Q: What does DFT (PBEsol) give for Ag9Zn (space group Pmmm) (remark: without LO-TO splitting)?
A: The highest zone-center phonon is 178 cm-1.

Q: What does r²SCAN+rVV10 give for DyAlO3 (space group Pnma) (remark: without LO-TO splitting)?
A: The highest zone-center phonon is 750 cm-1.